r2SCAN+rVV10 gives the hexagonal InS(0001) surface in P6_3/mmc, no. 194 a surface semilocal electron affinity of 4.64 eV and a surface semilocal ionisation energy of 5.88 eV.